Calculated properties

formula	symmetry	functional	V/N [A^3/atom]
Mn3Al	I4/mmm	r²SCAN	13